PtErAs (space group P63/mmc) was studied in r²SCAN, where its cell volume (12 atoms) equals 235.2 Å³.
Within r²SCAN+rVV10, In3NbS6 (space group Imm2) is found to have a unit cell volume of 1806 Å³ and a number of formula units Z of 8.
Within r²SCAN, V3GeH (space group P42/mmc) is found to have a cell volume V (10 atoms) of 111.1 Å³.
Within PBE+D3(BJ), aluminium trichloride (AlCl3) (space group C2/m) is found to have a cell volume of 357.8 Å³, a number of atoms in the cell of 16 and a volume per atom of 22.37 Å³.
Sn3Ru6TaZr2 (space group Cmmm) was studied in r²SCAN, where its volume of the unit cell (Z = 2) equals 399.1 Å³ and its volume per atom equals 16.63 Å³.
Within AM05, SrCa3S (space group Pm-3m) is found to have a unit cell volume of 174.7 Å³ and a number of formula units Z of 1.
Within r²SCAN, VFeCo2 (space group R-3m) is found to have a unit cell volume (hexagonal axes, 36 atoms) of 407.2 Å³.
TiRuNiGa (space group P4mm) was studied in PBEsol, where its cell volume V equals 52.60 Å³ and its number of formula units Z equals 1.
SnInW6 (space group Pm-3) was studied in PBEsol, where its unit cell volume (Z = 1) equals 131.8 Å³.
niobium monophosphide (NbP) (space group Pnma) was studied in LDA, where its unit cell volume (Z = 4) equals 125.7 Å³ and its volume per atom equals 15.71 Å³.
Within SevenNet-l3i5+D3(BJ) (machine-learned potential), Ga6Se5S (space group Cm) is found to have a unit-cell volume of 577.5 Å³, a number of formula units Z of 2 and a volume per atom of 24.06 Å³.
Within PBEsol, Ni3PdCo2Mn2 (space group Pmm2) is found to have a unit-cell volume (8 atoms) of 90.04 Å³.